Simulation summary

At the HSE06 hybrid DFT level, Zr4CN2O (P2/m, #10) (at the lattice parameters of Ti4CN2O) shows an electronic density of states near the Fermi level (within about 0.2 eV) of 0.216 states/eV per atom.

According to r2SCAN meta-GGA, AlBaNaS3 (Pnma, #62) has a phonon cut-off frequency ν_max of 517 cm^-1, an average phonon frequency ⟨ω⟩ of 203 cm^-1, a θ_D (from mean phonon frequency) of 389 K, a largest gap in the phonon spectrum of 43 cm^-1, an E_ZPE of 37.7 meV per atom and a constant-volume specific heat capacity at 298 K of 0.477 J g⁻¹ K⁻¹.

At the a learned potential, quasi-harmonic to first order, on a structure that the potential relaxed and DFT didn't level, trirutile Al2TeO6 shows a MLIP-predicted CLTE at T = 300 K, averaged over the three axes of 4.3 ppm/°C, a mean linear thermal expansion coefficient from 300 to 1000 K predicted by a machine-learning potential of 6.1 ppm/°C, a MLIP-predicted mode-averaged Gruneisen parameter at T = 300 K of 1.05, a (∂P/∂T)_V at 300 K from a machine-learned interatomic potential of 2.94 MPa/K, an axial thermal expansivity along a at T = 300 K using a machine-learned force field of 4.6 ppm/°C and a b-axis CTE at 300 K (ML potential) of 4.6 ppm/°C.

At the r²SCAN+rVV10 level, the SnIn (2 1 2) surface (P4/mmm, #123) shows a vacuum work function of 4.14 eV.

At the r2SCAN meta-GGA level, a neutral Pd vacancy in HfRhPdAu (Pmmm) (Pd-rich) shows an E_f of 2.11 eV.

At the r²SCAN+U level, perovskite lutetium manganite shows a phonon cut-off frequency ν_max of 664 cm^-1, a zone-center wavenumber ν_LO of the highest longitudinal mode of 664 cm^-1, an average phonon frequency ⟨ω⟩ of 338 cm^-1, a θ_D (from mean phonon frequency) of 648 K, a largest gap in the phonon spectrum of 0 cm^-1 and an E_ZPE of 62.8 meV per atom.

At the r2SCAN meta-GGA level, AgK2F5 (C2/c, #15) shows an electron band mass of 0.83 m₀.

At the r2SCAN meta-GGA level, the IrBa4O6 (02-21) surface (R-3c, #167) (outermost layer half a layer of Ba2Ir, subsurface O) shows an ionisation energy of the slab (vacuum level minus highest occupied level) of 2.07 eV and an isotropic part of the surface stress tensor (positive for tension) of 0.7 N/m.

At the r2SCAN meta-GGA level, Ti5Ru6Zn (Immm) shows a mean imaginary dielectric constant ε₂ due to interband transitions at wavelengths of 800 to 2500 nm of 24.

At the r²SCAN+SOC level, LiPd2Cu9 (P-3m1) shows an electronic density of states near the Fermi level (within about 0.4 eV) of 0.298 states/eV per atom.

At the r²SCAN+rVV10 level, Si0.62Al0.38O0.849N0.641 glass (remark: a learned potential made the glass) shows a mass density (ρ) of 2.924 g/cm3, a modulus of elasticity of 171.550 GPa, a mean number of nearest neighbours around a cation of 4.120, a mean bond distance of 1.744 Å and a ΔE_form of -2.172 eV atom⁻¹.

At the r²SCAN+D3(BJ) level, CuZrF6 (P-3) shows a magnetic moment of 0.12 μB/atom.